Calculated properties

Within DFT-r2SCAN, KAsF6 [#148] is found to have a ratio of bulk to shear moduli (K/G) of 1.84, a P-wave velocity V_P of 3.25 km/s, a transverse wave speed c_T of 1.82 km/s, an average speed of sound of 2.03 km/s, a T_Debye of 251 K and an amorphous limit of the lattice thermal conductivity of 0.67 W/m-K.

Within r2SCAN+SOC, free holes in Cu2ZnSnSe3S [#1] (remark: The undoped crystal's own electrons and holes change the coefficient by 10 μV/K or more up to 10¹⁸ per cm³ at 300 K, up to 10¹⁹ at 600 K and up to 10²⁰ at 900 K, and the second set's often at heavier doping and lower temperature too. Those values, of which some even have their sign reversed, hang on the gap, and on giving electrons and holes the same relaxation time. r2SCAN usually makes a gap too narrow. HSE06 gives these bands a gap of 0.86 eV) is found to have a S at carrier concentration 1e+18 cm⁻³ and T = 300 K of 423 μV K⁻¹, a S at carrier concentration 1e+19 cm⁻³ and T = 300 K of 333 μV K⁻¹, a S at carrier concentration 1e+20 cm⁻³ and T = 300 K of 176 μV K⁻¹ and a S at carrier concentration 1e+21 cm⁻³ and T = 300 K of 67 μV K⁻¹.